First-principles data

r2SCAN+rVV10 gives MnRbSb (#129) a formation energy of -0.52 eV/atom.
DFT (PBEsol) gives CsCl-type CdLa (2 GPa) a lattice constant a of 3.813 Å, a density of 7.530 g/cm³, a mean distance to the nearest neighbour of 3.302 Å, a shortest distance from La to its first shell of neighbours of 3.302 Å, a longest distance from La to its first shell of neighbours of 3.302 Å and a change in volume of -3.605 %. In the lab, CdLa (B2 (CsCl type), Pm-3m) at ambient pressure shows a = 3.9 Å.
r2SCAN meta-GGA predicts that RhSrF6 (#148) (remark: the magnetic order is undecided) has a largest atomic moment of 0.59 μB, a magnetisation of 0.09 T and a lead of parallel spins over the best other order of 0.2 meV per magnetic atom.
r2SCAN meta-GGA predicts that Pt3Zn2O8 (#212) has a net magnetic moment of 0.00 μB/atom.
r2SCAN meta-GGA gives ordered Ge0.5Si0.5O2 (#5) a formation energy of -2.37 eV/atom.
r2SCAN meta-GGA predicts that Ba3Si8 (#155) has a net magnetic moment of 0.00 μB/atom.
r2SCAN meta-GGA gives V2CuO4 (#227) a density of 5.29 g/cm³, a cohesive energy of 5.68 eV/atom and a states at Fermi level of 0.58 per eV per atom.
r2SCAN meta-GGA gives TiCaN2 (#59) a density-of-states mass of the electrons of 1.16 mₑ, an electron mass in the lightest direction of 0.22 mₑ, an electrons' distance to the next band at their edge of 1.77 eV, a density-of-states mass of the holes of 0.68 mₑ, a hole mass in the lightest direction of 0.49 mₑ and a hole mass in the heaviest direction of 1.46 mₑ.